DFT results

Within r²SCAN, Ba2BO3Br (space group P-3m1) is found to have a unit cell volume (14 atoms) of 293.3 Å³ and a volume per atom of 20.95 Å³.
Within PBE, FeCoNi2 (space group Pmm2) is found to have a unit cell volume of 88.97 Å³ and a number of formula units Z of 2.
Within MACE-MPA-0 (machine-learned potential), Sn2SeS3 (space group R-3m) is found to have a cell volume (hexagonal axes) of 892.4 Å³ and a number of atoms in the cell of 36.
Within PBEsol, Mg2Sn2GeO8 (space group C2/m) is found to have a conventional cell volume of 306.0 Å³ and a number of atoms in the cell of 26.
MgInF5 (space group Immm) was studied in SevenNet-l3i5 (machine-learned potential), where its conventional cell volume equals 200.8 Å³ and its number of formula units Z equals 2.
TaGa3 (space group I4/mmm) was studied in PBEsol, where its unit cell volume equals 124.5 Å³, its number of formula units Z equals 2 and its volume per atom equals 15.57 Å³.
Within PBE, Mg2GeCo3O6 (space group P3m1) is found to have a unit-cell volume of 121.7 Å³ and a number of atoms in the cell of 12.
HfTiN2 (space group Pmmn) was studied in r²SCAN, where its volume of the unit cell equals 85.18 Å³ and its number of formula units Z equals 2.
W2Zr3C5 (space group R-3m) was studied in PET-OMAD-S (machine-learned potential), where its conventional cell volume (hexagonal axes, 30 atoms) equals 348.3 Å³.
Within r²SCAN, Ta3NbRh12 (space group Im-3m) is found to have a volume of the conventional unit cell of 463.4 Å³ and a number of atoms in the cell of 32.
RuIrTe4 (space group P21/c) was studied in r²SCAN, where its volume of the unit cell equals 269.9 Å³ and its number of atoms in the cell equals 12.
RuAsSe (space group P21) was studied in r²SCAN, where its cell volume equals 212.8 Å³, its number of formula units Z equals 4 and its volume per atom equals 17.73 Å³.
hcp Cu (space group P63/mmc) was studied in PBEsol, where its cell volume equals 22.73 Å³ and its number of atoms in the cell equals 2.
Within PBEsol, Nb3V5 (space group Cmmm) is found to have a cell volume V (16 atoms) of 235.2 Å³.
Within r²SCAN, Yb2Ni4AsP3 (space group Amm2) is found to have a conventional cell volume of 285.2 Å³ and a number of formula units Z of 2.
CsSrBi (space group Pnma) was studied in r2SCAN+rVV10, where its cell volume V equals 543.1 Å³ and its number of formula units Z equals 4.